{"compound": "Cd3Ag", "space_group": "Cmmm", "method": "DFT (r2SCAN)", "lowest ω_opt(Γ) (< 0 if imaginary) [cm⁻¹]": 53.79}
{"compound": "SrBi2F11", "space_group": "Ibam", "method": "DFT (r2SCAN)", "imaginary dielectric function ε_2 (interband only) at 0.5 eV": 0.06, "imaginary dielectric function ε_2 (interband only) at 0.75 eV": 1.7, "imaginary dielectric function ε_2 (interband only) at 1 eV": 1.9, "imaginary dielectric function ε_2 (interband only) at 1.25 eV": 0.59, "imaginary dielectric function ε_2 (interband only) at 1.5 eV": 0.15, "imaginary dielectric function ε_2 (interband only) at 2 eV": 0.01}